## CuAlSnSe4 (space group I-4)
r2SCAN+rVV10 results
energy above the hull (EAH): 11 meV per atom
crystal binding energy relative to isolated atoms: 3.76 eV atom⁻¹
mass per unit volume: 5.07 g/cm3
SOC-corrected formation energy: -0.598 eV atom⁻¹

## Cs3MgBr5 (space group I4/mcm)
r2SCAN+rVV10 results
energy above the hull (EAH): 14 meV per atom
crystal binding energy relative to isolated atoms: 3.25 eV atom⁻¹
mass per unit volume: 3.94 g/cm3

## AgMnScCl6 (space group P-31c)
r2SCAN+U results
energy above the hull (EAH): 3 meV per atom
mass per unit volume: 3.25 g/cm3

## MnGeF6 (space group P2_1/c)
r2SCAN+U results
energy above the hull (EAH): 0.0 meV per atom
mass per unit volume: 3.81 g/cm3

## NaPbYCl6 (space group P-31c)
r2SCAN+rVV10 results
energy above the hull (EAH): 26 meV per atom
crystal binding energy relative to isolated atoms: 3.97 eV atom⁻¹
mass per unit volume: 3.49 g/cm3
SOC-corrected formation energy: -2.106 eV atom⁻¹

## Tl3WO3F3 (space group R3)
r2SCAN meta-GGA results
energy above the hull (EAH): 0.0 meV per atom
crystal binding energy relative to isolated atoms: 4.62 eV atom⁻¹
mass per unit volume: 8.11 g/cm3
SOC-corrected formation energy: -2.019 eV atom⁻¹

## Li4GeTcO6 (space group C2)
r2SCAN meta-GGA results
energy above the hull (EAH): 21 meV per atom
crystal binding energy relative to isolated atoms: 4.85 eV atom⁻¹
mass per unit volume: 4.59 g/cm3

## Ag3Mn3VSe8 (space group R-3m)
r2SCAN meta-GGA results
energy above the hull (EAH): 23 meV per atom
crystal binding energy relative to isolated atoms: 3.46 eV atom⁻¹
mass per unit volume: 6.20 g/cm3